Calculated properties

r2SCAN+rVV10 gives B2 BiIn a cell volume V (2 atoms) of 57.00 Å³. PET-OMAD-S (machine-learned potential) predicts that rock-salt KF has a cell volume V of 149.7 Å³, a number of atoms in the cell of 8 and a volume per atom of 18.71 Å³. r2SCANh predicts that trigonal Nb4Sr5O15 in No. 165 has a cell volume V of 635.0 Å³, a number of atoms in the cell of 48 and a volume per atom of 13.23 Å³. DFT (r2SCAN) predicts that LaCu2F8 in C2 has a cell volume V (22 atoms) of 286.4 Å³. DFT (r2SCAN) predicts that SrVO3F in P21/c has a cell volume V of 357.8 Å³ and a number of formula units Z of 4. DFT (PBEsol) predicts that HfNbSn in I4/mmm has a cell volume V of 244.3 Å³ and a number of formula units Z of 4. r2SCAN+U+rVV10 predicts that inverse spinel Ga2NiO4 in No. 74 has a cell volume V (28 atoms) of 280.3 Å³. MACE-MPA-0+D3(BJ) (machine-learned potential) predicts that rhombohedral AlGa4P3As2 in No. 160 has a cell volume V (hexagonal axes) of 636.9 Å³ and a number of formula units Z of 3. DFT (r2SCAN) predicts that TaPt2 in Immm has a cell volume V (Z = 2) of 94.74 Å³. DFT (r2SCAN) predicts that tetragonal GaTaMn2 in No. 123 has a cell volume V (Z = 1) of 58.92 Å³ and a volume per atom of 14.73 Å³. DFT (LDA) gives monoclinic GaIn3N2SbP in No. 8 a cell volume V (16 atoms) of 322.7 Å³ and a volume per atom of 20.17 Å³. DFT (PBE) gives orthorhombic ZnHg2Te3 in No. 44 a cell volume V of 410.6 Å³ and a number of formula units Z of 2.